{"compound": "Pb8Se3S5", "space_group": "P2/m", "method": "r2SCAN", "mean interatomic distance between sulfur and its 6 nearest neighbouring atoms [Å]": 3.011}